r2SCAN run on TaW5 in C2/m finished: unscreened plasma energy of free electrons = 6.49 eV, least unscreened plasma energy over polarisations = 6.32 eV, sunlight absorbed by an opaque piece = 38 %, daylight through a 10 nm film = 20 %, width of hyperbolic range = 0.00 eV, mean interband ε2 from 800 to 2500 nm = 31
r2SCAN run on MnCuZn6 in P4/mmm finished: volume = 13.5 Å³ per atom